Simulation summary

Formula & Symmetry & Theory & Width of the photon-energy range with hyperbolic dispersion [eV] & ⟨ε2^inter⟩ (800–2500 nm) \\
\hline
Hf6ZnSe2 & P-62m & DFT-r2SCAN & 0.00 & 39 \\
Zr3Mn2Pd & P4/mmm & DFT-r2SCAN & 0.00 & 32 \\
Ca3Ni6GaB2 & R-3m & DFT-r2SCAN & 0.00 & 36 \\
Nb4NiGa & P4/mcc & DFT-r2SCAN & 0.00 & 52 \\
Sr2PdGa10 & I4/mmm & DFT-r2SCAN & 0.00 & 36 \\
MoNi2Au & P4/mmm & DFT-r2SCAN & 0.00 & 46 \\
YHfAl & P4/nmm & DFT-r2SCAN & 0.00 & 34 \\
BaRh2Zn5 & Immm & DFT-r2SCAN & 0.00 & 33 \\
La3Pd4Ag2 & C2/m & DFT-r2SCAN & 0.00 & 36 \\
Mg3GaAl & Immm & DFT-r2SCAN & 0.00 & 62 \\
Ir4PdGa5 & P4/mmm & DFT-r2SCAN & 0.00 & 26 \\
YPd & Cmcm & DFT-r2SCAN & 0.00 & 23 \\
CaAgZn & Ima2 & DFT-r2SCAN & 0.00 & 42 \\
Mg4In & I4/m & DFT-r2SCAN & 0.00 & 68 \\
Ca2Cu5Al12 & R-3m & DFT-r2SCAN & 0.00 & 65 \\
Mg14ZnBi & P-6m2 & DFT-r2SCAN & 0.00 & 81 \\
Y3AgAu2In3 & P-62m & DFT-r2SCAN & 0.20 & 32 \\
LaPdAuAl2 & P4/nmm & DFT-r2SCAN & 0.00 & 43 \\
Ca2RhB & R3m & r2SCAN+rVV10 & 0.17 & 14 \\
Mg6Ir2Cu & P-3m1 & DFT-r2SCAN & 0.00 & 41 \\
La2Au4GeBi & P-3m1 & DFT-r2SCAN & 0.00 & 33 \\
Au3Ga2Bi2 & C2/m & DFT-r2SCAN & 0.00 & 49 \\
Ba2Pd3ZnSb4 & P-4m2 & r2SCAN+rVV10 & 0.00 & 27 \\
Y2Ni2Zn & C2/c & DFT-r2SCAN & 0.00 & 44 \\
Hf2V3Ru & R-3m & DFT-r2SCAN & 0.00 & 50 \\
Pd5Pt2Cu4 & C2/m & DFT-r2SCAN & 0.00 & 62 \\
Mg2Cu4Zn3 & C2/m & DFT-r2SCAN & 0.00 & 21 \\
Sc4AsS2 & Cmcm & DFT-r2SCAN & 0.00 & 31 \\
SrPt3P & P4mm & DFT-r2SCAN & 0.00 & 27 \\
YCd3 & Cmcm & DFT-r2SCAN & 0.00 & 37 \\
Nb4AlC2S & P-6m2 & DFT-r2SCAN & 0.09 & 44 \\
SrPt2Bi2 & P4/nmm & r2SCAN+rVV10 & 0.00 & 30 \\